DFT results

formula	space group	theory	result
hexagonal Zr$_3$PdAl$_3$Si$_2$	#189	r²SCAN	electrons per atom (filled shells, Zr 4d) 3.2; band centre from the Fermi level (filled shells, Zr 4d) -2.44 eV; electrons per atom (filled shells, Pd 4d) 9.3; band centre from the Fermi level (filled shells, Pd 4d) -4.66 eV; electrons per atom (filled shells, Al 3p) 2.2; band centre from the Fermi level (filled shells, Al 3p) -3.94 eV
tetragonal AuInGa	#129	r²SCAN	electrons per atom (filled shells, Ga 4s) 1.3; band centre from the Fermi level (filled shells, Ga 4s) -6.12 eV; electrons per atom (filled shells, Ga 4p) 2.0; band centre from the Fermi level (filled shells, Ga 4p) -3.77 eV
orthorhombic CaCuZn$_3$	#63	r²SCAN	electrons per atom (filled shells, Cu 3d) 9.8; band centre from the Fermi level (filled shells, Cu 3d) -3.15 eV; electrons per atom (filled shells, Zn 3d) 10; band centre from the Fermi level (filled shells, Zn 3d) -7.47 eV
monoclinic Pu(OH)$_2$Cl	#11	r2SCAN+U	electrons per atom (filled shells, H 1s) 0.3; band centre from the valence band top (filled shells, H 1s) -7.45 eV; electrons per atom (filled shells, Cl 3p) 5.5; band centre from the valence band top (filled shells, Cl 3p) -3.65 eV
monoclinic ordered Ba$_3$BiSb$_{0.5}$P$_{0.5}$	#14	r2SCAN+rVV10	electrons per atom (filled shells, Sb 5s) 1.8; band centre from the valence band top (filled shells, Sb 5s) -7.42 eV; electrons per atom (filled shells, Sb 5p) 5.0; band centre from the valence band top (filled shells, Sb 5p) -0.62 eV; electrons per atom (filled shells, P 3p) 5.0; band centre from the valence band top (filled shells, P 3p) -0.87 eV
AgHg2InSe4	Cm	r2SCAN+rVV10	electrons per atom (filled shells, In 5p) 1.6; electrons per atom (filled shells, Se 4p) 4.8; band centre from the Fermi level (filled shells, Se 4p) -2.97 eV
Ni2VTe3	P21/m	r2SCAN+rVV10	electrons per atom (filled shells, Ni 3d) 8.9; band centre from the Fermi level (filled shells, Ni 3d) -2.08 eV; electrons per atom (filled shells, V 3d) 3.9; band centre from the Fermi level (filled shells, V 3d) -1.87 eV; electrons per atom (filled shells, Te 5s) 1.8; band centre from the Fermi level (filled shells, Te 5s) -11.68 eV
C12H10Cl2N6O8	P-1	r2SCAN+rVV10	electrons per atom (filled shells, N 2p) 3.2; band centre from the valence band top (filled shells, N 2p) -5.54 eV; electrons per atom (filled shells, Cl 3p) 1.4; band centre from the valence band top (filled shells, Cl 3p) -7.99 eV